orthorhombic TiNbAuZn (Pmmm, no. 47) / DFT-r2SCAN / permittivity at 633 nm (ε1): -2.9 / permittivity at 633 nm (ε2): 16
orthorhombic TeSe (Cmcm, no. 63) / r2SCAN+rVV10 / permittivity at 633 nm (ε1): -36 / permittivity at 633 nm (ε2): 8.0
NiCu2Zn (I-4m2) / DFT-r2SCAN / permittivity at 633 nm (ε1): -8.9 / permittivity at 633 nm (ε2): 24
orthorhombic La2Pd3Si (Fmmm, no. 69) / DFT-r2SCAN / permittivity at 633 nm (ε1): -4.3 / permittivity at 633 nm (ε2): 13
orthorhombic Sc2ZnIn2 (Amm2, no. 38) / DFT-r2SCAN / permittivity at 633 nm (ε1): 2.5 / permittivity at 633 nm (ε2): 17
orthorhombic AgZn14Ga (Amm2, no. 38) / DFT-r2SCAN / permittivity at 633 nm (ε1): -32 / permittivity at 633 nm (ε2): 50
monoclinic La2Al2Ge3 (C2/m, no. 12) / DFT-r2SCAN / permittivity at 633 nm (ε1): 10 / permittivity at 633 nm (ε2): 17
hexagonal Sc4ZnC2Sb (P-6m2, no. 187) / DFT-r2SCAN / permittivity at 633 nm (ε1): 1.7 / permittivity at 633 nm (ε2): 12
tetragonal BaAg2In2 (I4/mmm, no. 139) / DFT-r2SCAN / permittivity at 633 nm (ε1): -15 / permittivity at 633 nm (ε2): 11
Sc6Ga2CO (Fm-3m) / DFT-r2SCAN / permittivity at 633 nm (ε1): 8.9 / permittivity at 633 nm (ε2): 25
cubic Sc2CoGa (Fm-3m, no. 225) / DFT-r2SCAN / permittivity at 633 nm (ε1): 8.6 / permittivity at 633 nm (ε2): 21
trigonal Hf2N (P-3m1, no. 164) / DFT-r2SCAN / permittivity at 633 nm (ε1): 5.8 / permittivity at 633 nm (ε2): 12
cubic AgPd2Te4 (Fd-3m, no. 227) / r2SCAN+rVV10 / permittivity at 633 nm (ε1): -1.5 / permittivity at 633 nm (ε2): 14
YCuAg2 (Cmcm) / DFT-r2SCAN / permittivity at 633 nm (ε1): -6.3 / permittivity at 633 nm (ε2): 12
tetragonal Mg4In2Bi (I-42d, no. 122) / DFT-r2SCAN / permittivity at 633 nm (ε1): -21 / permittivity at 633 nm (ε2): 21
orthorhombic ScPd6Ge (Amm2, no. 38) / DFT-r2SCAN / permittivity at 633 nm (ε1): -4.1 / permittivity at 633 nm (ε2): 21
tetragonal Ta5GaB2 (I4/mcm, no. 140) / DFT-r2SCAN / permittivity at 633 nm (ε1): 4.2 / permittivity at 633 nm (ε2): 20
ScZn8 (I4/mmm) / DFT-r2SCAN / permittivity at 633 nm (ε1): -23 / permittivity at 633 nm (ε2): 28
Pd3Pt3Cu2 (Pmmm) / DFT-r2SCAN / permittivity at 633 nm (ε1): -18 / permittivity at 633 nm (ε2): 20
tetragonal La5InTe4 (I4/m, no. 87) / r2SCAN+rVV10 / permittivity at 633 nm (ε1): 0.83 / permittivity at 633 nm (ε2): 8.1
cubic V6IrAl (Pm-3, no. 200) / DFT-r2SCAN / permittivity at 633 nm (ε1): -4.3 / permittivity at 633 nm (ε2): 30
Mg2InGa8 (P4/mmm) / DFT-r2SCAN / permittivity at 633 nm (ε1): -42 / permittivity at 633 nm (ε2): 29
orthorhombic Ca2Ga5Sn (Cmcm, no. 63) / DFT-r2SCAN / permittivity at 633 nm (ε1): 0.13 / permittivity at 633 nm (ε2): 29
tetragonal SrZn4Ga3 (P4/mmm, no. 123) / DFT-r2SCAN / permittivity at 633 nm (ε1): -0.29 / permittivity at 633 nm (ε2): 15